Calculated properties

Task: estimate the r²SCAN+U result for Ba2LaCu2CoO7 in Pmmm.
Answer: occupation n_5p per Ba atom 5.9, occupied Ba 5p band center relative to the valence band maximum -10.89 eV, occupation n_5d per La atom 1.2, occupied La 5d band center relative to the valence band maximum -2.90 eV, occupation n_4f per La atom 0.3 and occupied La 4f band center relative to the valence band maximum -1.66 eV

Q: What does r²SCAN give for Cu2MgS4Si in Pmn21?
A: The ion-clamped dielectric constant (r²SCAN) is 6.02.

Q: What does r²SCAN give for InS6Ta3 in P63/mcm?
A: The N(E_F) including spin-orbit coupling is 0.44 per eV per atom.

Task: estimate the r²SCAN + SOC result for electrons in the conduction band of cubic Ba2BiO6Sb.
Answer: S at carrier concentration 1e+18 cm⁻³ and T = 300 K -483 μV/K, S at carrier concentration 1e+19 cm⁻³ and T = 300 K -288 μV/K, S at carrier concentration 1e+20 cm⁻³ and T = 300 K -118 μV/K and S at carrier concentration 1e+21 cm⁻³ and T = 300 K -35 μV/K

Task: estimate the HSE06 result for the (010) surface of Ge5Te4S in Imm2 (ending in Ge over Te, from the bulk band edges).
Answer: E_vac − E_CBM 3.9 eV

Task: estimate the r²SCAN+rVV10 result for Cl6KNaPb2 in R3.
Answer: average atomic basin volume of potassium from Bader analysis 20.9 Å³, average atomic basin volume of sodium from Bader analysis 9.6 Å³, average atomic basin volume of lead from Bader analysis 24.9 Å³ and average atomic basin volume of chlorine from Bader analysis 35.7 Å³

Q: What does r²SCAN+rVV10 give for Cl2CsO3SeY in P21/c?
A: The nearest-neighbour Se–O distance is 1.67 angstrom, the nearest-neighbour Y–O distance is 2.27 angstrom, the nearest-neighbour Y–Cl distance is 2.63 angstrom and the nearest-neighbour Cs–O distance is 3.16 angstrom.

Q: What does r²SCAN give for Ca2CoH6Li in Fm-3m?
A: The maximum integrated spin magnetization within an atomic sphere is 1.42 μ_B.

Q: What does r²SCAN give for C substituting for N (next to 1 Nb, 1 Ta and 4 Ti) in Ti2TaNbN4 in I4/mmm (1 in 20)?
A: The substitutional energy is 1.0 eV.

Task: estimate the r²SCAN+rVV10 with HSE06 band edges result for Eu on Sb's site in InSbS3 in Pnma (in the growth that favours it most).
Answer: E_form at the VBM (q = +1) 0.65 eV, E_form at the VBM (q = 0) 0.60 eV and E_form at the VBM (q = -1) 1.59 eV

Task: estimate the r²SCAN+D4 result for PtTe in R-3m.
Answer: magnetic moment 0.0 Bohr magnetons per atom

Q: What does r²SCAN+U give for CeO8U3 in Cmmm?
A: The magnitude of the spin contribution to the cerium magnetic moment in the presence of SOC is 0.80 μ_B and the net spin moment with SOC is 5.68 μB per formula unit.

Q: What does r²SCAN+D3(BJ) give for S6SnTiZr in P3m1 (uniaxial strain ε = +1% along [11-20])?
A: The frequency of the lowest Γ-point optical mode (negative values denote imaginary frequencies) is 23.83 cm⁻¹.

Task: estimate the r²SCAN result for CuMgY2 in Cmcm.
Answer: atomic volume 25 Å3/atom

Q: What does r²SCAN+rVV10 give for I4/mmm TiAl3(101) on R-3m Bi2Se3(0001)?
A: The minimum atom–atom distance between film and substrate is 2.34 angstrom and the interfacial dipole is -0.75 eV.

Task: estimate the r²SCAN+rVV10 result for C12H14N4O3 in P-1.
Answer: first-order pressure coefficient of the electronic gap -137 meV/GPa, calculated dE_g/d ln V 1.66 eV, calculated direct-gap volume deformation potential a_V 1.68 eV and bulk modulus 12.2 GPa